According to SevenNet-l3i5 (machine-learned potential), Sn6CuAg5 in P-3m1 has a cell volume V (Z = 1) of 278.5 Å³.

According to r2SCAN+rVV10, zinc-blende MgSe has a unit cell volume of 208.3 Å³ and a number of formula units Z of 4.

According to r2SCAN0, Zr3BiCa23RbO32 in Cm has a unit cell volume (120 atoms) of 1748 Å³.

According to SevenNet-0 (machine-learned potential), Ti2C in P-3m1 has a unit cell volume of 39.77 Å³, a number of formula units Z of 1 and a volume per atom of 13.26 Å³.